SnSO$_4$ (space group P$\bar{1}$)
functional: r2SCAN+rVV10
average electron effective mass: 0.76 m0

Ca5PdGa2 (space group I4/mcm)
functional: r2SCAN
Ca 3d PDOS at E$_F$ (states/eV/Ca atom): 0.48
Pd 4d PDOS at E$_F$ (states/eV/Pd atom): 0.10
Ga 4s PDOS at E$_F$ (states/eV/Ga atom): 0.035
Ga 4p PDOS at E$_F$ (states/eV/Ga atom): 0.85

TiLu$_2$O$_5$ (space group C2/c)
functional: r2SCAN shifted to the HSE06 gap
refractive index n for 589 nm light polarised normal to (001): 2.08
refractive index n$_a$ at 589 nm: 2.14
RI at 589 nm (along b): 2.17

La4C5 (space group Pbam)
functional: r2SCAN
optical absorption per unit volume of a small spherical particle in water between 400 and 700 nm: 21 μm²/μm³
optical absorption per unit volume of a small spherical particle in water between 700 and 1350 nm: 12 μm²/μm³

GePb$_4$C (space group Cm)
functional: HSE06
minimum optical phonon frequency ω$_{min}$ at the Γ point (imaginary modes negative): 21.46 cm^-1

VAgBaS$_4$ (space group P2$_1$/m), p-type transport
functional: HSE06 + SOC
Seebeck coefficient at 300 K and a carrier concentration of 1e+18 cm⁻³: 590 μV/K
Seebeck coefficient at 300 K and a carrier concentration of 1e+19 cm⁻³: 393 μV/K
Seebeck coefficient at 300 K and a carrier concentration of 1e+20 cm⁻³: 207 μV/K
Seebeck coefficient at 300 K and a carrier concentration of 1e+21 cm⁻³: 71 μV/K

InRuY$_2$ (space group P4/mmm)
functional: r2SCAN
indium electric field gradient (V$_{zz}$): -2.97 ×10²¹ V/m²
electric field gradient asymmetry η at the indium nucleus: 0.00
abs(C$_Q$) for In: 55.4 MHz
highest zero-field quadrupole resonance frequency of the In nuclei: 9.24 MHz

CsKFe2Cl8 (space group C2/m)
functional: r2SCAN+U+rVV10
E_above_hull: 36 meV atom⁻¹
density ρ: 2.47 g/cm^3

monoclinic strontium metasilicate (11$\bar{1}$) on monoclinic arsenic triselenide (010)
functional: r2SCAN+rVV10 with HSE06 band edges
VBO (SrSiO$_3$ relative to As$_2$Se$_3$): -2.67 eV
CBO (SrSiO$_3$ relative to As$_2$Se$_3$): 1.83 eV

Cs2RbKV2O7 (space group C2/m)
functional: r2SCAN
theoretical direct gap E$_g$^dir: 4.05 eV

ScSb$_3$Te$_6$ (space group R$\bar{3}$m), H interstitial, optimal growth conditions for forming the defect
functional: r2SCAN+rVV10 with HSE06 band edges
formation energy (charge +1, Fermi level at VBM): 1.05 eV
formation energy (charge -1, Fermi level at VBM): 2.36 eV

tetragonal copper aluminum ditelluride (110) on tetragonal copper indium diselenide (110)
functional: r2SCAN+rVV10 with dielectric-dependent hybrid r2SCAN band edges
remark: this method missed its lab check
CBO (CuAlTe$_2$ relative to CuInSe$_2$): 1.73 eV

MnW$_2$VB$_4$ (space group Pmm2)
functional: r2SCAN
abs(C$_Q$) for Mn: 10.0 MHz
highest zero-field quadrupole resonance frequency of the Mn nuclei: 2.71 MHz

ordered WSe$_{1.25}$Te$_{0.75}$ (space group P3m1), under biaxial strain of +2% in the (0001) plane
functional: PET-OMat-S+D3(BJ) (machine-learned potential)
strain energy: 10.23 meV atom⁻¹
mean in-plane stress σ$_∥$ (positive = tensile): 3.717 GPa

ordered In$_{0.875}$Ga$_{0.125}$P$_{0.875}$Sb$_{0.125}$ (space group Cm), neutral In monovacancy (site 5 of 7), 32-atom supercell, referenced to the pure elements
functional: HSE06
remark: doubtful: it includes the strain energy of another functional's geometry
formation energy: 4.40 eV

CsAsSe$_2$ (space group Pbca), Sn on the As site, optimal growth conditions for forming the defect
functional: r2SCAN+rVV10 with HSE06 band edges
remark: further charges may be stable
formation energy with the Fermi level at midgap: 0.74 eV

InMn$_2$AgTe$_4$ (space group I$\bar{4}$2m)
functional: r2SCAN+rVV10
magnetic moment per atom: 0.00 μ_B/atom

C40 VSi2 (space group P6422)
functional: HSE06
minimum optical phonon frequency ω$_{min}$ at the Γ point (imaginary modes negative): 167.0 cm^-1

PuBaRb$_2$O$_5$ (space group Immm)
functional: r2SCAN
theoretical E$_g$: 0.89 eV

La$_3$CmO$_7$ (space group Cmcm)
functional: r2SCAN
mean Bader atomic volume of lanthanum: 18.8 Å³
average Bader volume of Cm: 15.2 Å³
mean Bader atomic volume of oxygen: 15.1 Å³

In$_6$N$_3$PAs$_2$ (space group P31m), at 6 gigapascals
functional: PET-MAD-S 1.6 (machine-learned potential)
remark: without LO-TO splitting
highest-frequency Γ mode without LO–TO splitting: 542 cm^-1

FeTeCl7 (space group P1)
functional: r2SCAN+U+rVV10 shifted to the HSE06 gap
refractive index n at 40° from [010] (λ = 589 nm): 2.04
589 nm refractive index for polarization 37° off the c-axis: 2.07
refractive index at 589 nm in a direction 32° from the a axis: 2.09

brannerite-type ZnV2O6 (space group C2/m)
functional: r2SCAN+U
density ρ: 4.37 g/cm^3
E$_{hull}$ (compound itself excluded from the hull): 5 meV atom⁻¹
expt.: ZnV2O6 (C2): density = 4350 kg/m³

hexagonal zinc oxide (10$\bar{1}$0) on cubic cesium hexafluorogermanate (111)
functional: r2SCAN+rVV10 with HSE06 band edges
VBO (ZnO relative to Cs$_2$GeF$_6$): 4.35 eV
CBO (ZnO relative to Cs$_2$GeF$_6$): -1.92 eV

Cd$_3$PbS$_4$ (space group Pm)
functional: r2SCAN
directionally averaged hole effective mass (harmonic mean): 0.886 m0
median optical transition energy: 5.436 eV

BiCO$_3$F (space group P$\bar{6}$2m), conduction electrons
functional: r2SCAN + SOC
Seebeck coefficient at 300 K and a carrier concentration of 1e+18 cm⁻³: -565 μV/K
Seebeck coefficient at 300 K and a carrier concentration of 1e+19 cm⁻³: -367 μV/K
Seebeck coefficient at 300 K and a carrier concentration of 1e+20 cm⁻³: -177 μV/K
Seebeck coefficient at 300 K and a carrier concentration of 1e+21 cm⁻³: -59 μV/K

Al$_5$GaAg (space group P4/mmm)
functional: r2SCAN
Bader partial charge averaged over Ag sites: -1.60 e
Bader partial charge averaged over Ga sites: -0.86 e
Bader partial charge averaged over Al sites: 0.49 e

GaSiAsTe (space group P3m1), spin polarization neglected
functional: r2SCAN
density ρ: 4.51 g/cm^3
E$_{coh}$: 3.36 eV/atom

AlCa$_2$AsO$_6$ (space group P2$_1$/c)
functional: DD-r2SCANH with spin-orbit coupling
energy by which the lowest direct gap exceeds the band gap with the DD-r2SCANH functional: 0.00 eV

Au$_2$LaSi (space group Cmcm)
functional: r2SCAN
imaginary part of the interband dielectric function at 3 eV: 12
imaginary part of the interband dielectric function at 5 eV: 7.8

Fe$_3$La$_2$CaO$_9$ (space group Pnma)
functional: r2SCAN+U
E_above_hull: 3 meV atom⁻¹
density ρ: 5.93 g/cm^3

Ni$_2$Y$_5$Te (space group I4/mcm)
functional: r2SCAN
modulus of rigidity: 22.7 GPa
Young's modulus (Y): 60.9 GPa
lateral contraction ratio ν: 0.34
density ρ: 5.84 g/cm^3
hydrostatic bulk modulus: 63.9 GPa
A^U: 0.96